With RPBE, we obtain for the 3C-Ag (111) surface an adsorption energy of S by RPBE of -0.17 eV.